- In (101) coating on rock salt-structured TaN (001): r2SCAN+rVV10 contact angle 0 deg, interface distance d_int 2.72 Å
- Cr(110) on ThO2(110) (fluorite structure): r2SCAN+rVV10 (remark: this method failed a lab check: a work of adhesion's change between two substrates) contact angle 120 deg